Computed values

r²SCAN gives Sc<sub>5</sub>Pd<sub>4</sub>Au (space group P4/mmm) a colour CIELAB (L*) of 69, a colour CIELAB (a*) of 9, a colour CIELAB (b*) of 26 and a colour CIELAB (C*) of 28.